{"formula": "Pb2RbF5", "sg": "I4/mmm, #139", "xc": "r2SCAN+rVV10", "volume of the conventional unit cell [Å³]": 281.9, "number of atoms in the cell": 16}
{"formula": "Pb2SeTe", "sg": "R-3m", "xc": "DFT-PBEsol", "volume of the conventional unit cell (hexagonal axes, 12 atoms) [Å³]": 369.6}